Computed values

Ca2DyRuO6 (calcium dysprosium ruthenium oxide) (space group C2/m), (111) surface / band alignment (HSE06, as a correction to r2SCAN+rVV10) (remark: about 0.8 eV more on a face of like energy; 4f levels left out) / electron injection barrier from InP at the most stable face (HSE06): 0.30 eV